Crystal; Symmetry; Method; Result
orthorhombic Rh2Ta; #63; PBEsol; density of states within about 0.2 eV of the Fermi level 0.649 states/eV per atom
rhombohedral AsGeNi2O7Rb; #148; r2SCAN+U+rVV10; "density 5.00 g/cm³; energy above competing phases 23 meV/atom"